Calculated properties

According to r2SCAN meta-GGA, orthorhombic K5TcO4Cl2 (Amm2) has an occupation n_3p per Cl atom of 5.8 and a DOS-weighted average of E − E_VBM over occupied Cl 3p states of -4.05 eV.

At the r2SCAN with hybrid band edges level, amorphous Hf0.6Y0.4O1.8 on SiGe3 (remark: a learned potential made the glass; this method failed its lab check) shows a conduction-edge offset (insulator relative to the semiconductor) of 2.504 eV and a valence-edge offset (hole barrier) of 2.902 eV.

According to r2SCAN+rVV10, RbS2 (I-42d) has an enthalpy of formation of -0.81 eV atom⁻¹.

According to HSE06 hybrid DFT, a neutral vanadium monovacancy (v_{V}) in rhombohedral Zr-V-W compound Zr2V3W (R-3m) (24-atom cell) has a D(E) averaged from about 0.4 eV below to about 0.4 eV above EF of 1.001 states/eV per atom.

At the r2SCAN+U level, rhombohedral La2ZnFeO6 (lanthanum zinc iron oxide) (R-3) shows a √⟨u_c²⟩ of La at 298 K of 0.085 Å, a root-mean-square displacement of lanthanum perpendicular to the c axis at 298 K of 0.081 Å, a √⟨u_c²⟩ of Zn at 298 K of 0.069 Å, a root-mean-square displacement of zinc perpendicular to the c axis at 298 K of 0.068 Å, a √⟨u_c²⟩ of Fe at 298 K of 0.063 Å and a root-mean-square displacement of iron perpendicular to the c axis at 298 K of 0.063 Å.

According to r2SCAN meta-GGA, orthorhombic Mg2ZnSeS2 (Cmc21) has a high-frequency edge of the phonon DOS of 402 cm⁻¹, a highest longitudinal-optic mode frequency at the Brillouin zone centre of 402 cm⁻¹, a ⟨ωph⟩ of 216 cm⁻¹, a Debye temperature θD from the average phonon frequency of 414 K, a max. phononic bandgap width of 0 cm⁻¹ and a ZPE of 40.1 meV/atom.

At the r2SCAN meta-GGA level, monoclinic Na2CdZrS4 (sodium cadmium zirconium sulfide) (P2/m) shows an E_hull of 44 meV/atom, a cohesive energy per atom of 4.04 eV atom⁻¹ and a D_calc of 3.73 g/cm^3.

According to r2SCAN meta-GGA, tetragonal Co3Ir8Ge4 (cobalt iridium germanide) (P4/mmm) (remark: the magnetic order is undecided) has a magnetic moment of 0.50 μB/atom.